Calculated properties

| formula | space group | theory | remark | result |
|---|---|---|---|---|
| Cu₂NbV₃(PO₄)₆ | P1, no. 1 | r2SCAN+U | - | onset of opposite-spin states below the top of the valence band 1.08 eV; conduction band edge splitting ΔE_c between spin channels 1.78 eV |
| lanthanum indium gallium selenide (La₂InGaSe₅) | Cmc2₁, no. 36 | r2SCAN+rVV10 | - | ∂E_g/∂p -245 meV/GPa; calculated hydrostatic deformation potential of the gap (dE_g/dlnV) 5.01 eV; calculated change in the smallest direct energy gap per unit volumetric strain 4.58 eV; modulus of hydrostatic compression 20.5 GPa |
| La2Rh5P2 | P4/mmm | r2SCAN | - | density of states at the Fermi energy 0.26 per eV per atom |
| tantalum niobium carbide (Ta₂Nb₂C₃) | C2/m, no. 12 | r2SCAN | - | reflectivity at 450 nm 52 %; reflectivity at 550 nm 50 %; reflectivity at 633 nm 54 %; reflectivity at 650 nm 55 % |
| vertical Mo₀.₂₅W₀.₇₅S₂/WTe₂ heterostructure of monolayers | - | r2SCAN+rVV10 with HSE06 band edges | - | conduction band offset E_c(top layer) − E_c(bottom layer) -0.280 eV |
| Cs₂Zn₃Sn₂Bi₆ intermetallic | I-43m, no. 217 | HSE06 | - | calculated electronic band gap 0.59 eV |
| Mg3ZnSe4 | R-3m | PBEsol | doubtful | ⟨ε_∞⟩ 7.821; lattice thermal conductivity (κ_xx + κ_yy + κ_zz)/3 at 300 K 1.400 W m⁻¹ K⁻¹; lattice thermal conductivity κ_⊥ (normal to c) at 300 K 1.387 W m⁻¹ K⁻¹; lattice thermal conductivity κ_L along c at 300 K 1.425 W m⁻¹ K⁻¹; average κ_L at 300 K (isotopically pure) 1.411 W m⁻¹ K⁻¹; directionally averaged long-wavelength refractive index 2.797 |
| Mg₆PtAu intermetallic | R-3m, no. 166 | r2SCAN | - | Pt 5d partial density of states at the Fermi level per eV per Pt atom 0.13; Au 5d partial density of states at the Fermi level per eV per Au atom 0.032 |